Calculated properties

| crystal | symmetry | theory | result |
|---|---|---|---|
| Li2KSb | Pmmn, #59 | r2SCAN+rVV10 | cell volume (Z = 2) 216.2 Å³ |
| Ni7Pt5 | C2/m, #12 | SevenNet-0 (machine-learned potential) | unit cell volume 311.3 Å³; number of atoms in the cell 24; volume per atom 12.97 Å³ |